DFT results

ordered AgCl$_{0.8}$Br$_{0.2}$ (C2/m, #12)
functional: PBEsol
cell volume (20 atoms): 414.2 Å³